crystal & symmetry & case & method & remark & ΔE‡_diss from N$_2$(g) (r²SCAN) [eV] \\
\hline
Al$_2$Mo$_3$C & P4$_1$32 & (110) facet & r²SCAN & on (110), with the saddle 0.37 eV below the gas & 0.00 \\